derived from AMSET without the carriers' screening of phonons (r2SCAN's bands fitted to HSE06's, with spin-orbit coupling), and from the phonons' Boltzmann equation (r2SCAN+rVV10) gives Bi1 Ir1 S1 (space group #198) (temperature: 300) a ZT_max (p-type, T = 600 K, κ_ph scaled from 300 K) of 0.31.